Simulation summary

Formula; Space group; Functional; Elastic constant (C11) [GPa]; Elastic constant (C12) [GPa]; Elastic constant (C13) [GPa]; Elastic constant (C22) [GPa]; Elastic constant (C23) [GPa]; Elastic constant (C33) [GPa]
La2Ge2Si; C2/m; r2SCAN meta-GGA; 143; 31.8; 34.0; 107; 63.7; 122